We ran r2SCAN+U on Zn2Mn(PO4)2 (P-1) and found that its theoretical electronic band gap is 3.18 eV.

We ran r2SCAN+rVV10 on Rb3Sn2I5Br2 (I4/mmm) and found that its theoretical smallest valence-to-conduction band separation at the same k-point is 0.81 eV and its theoretical Eg^SOC is 0.58 eV.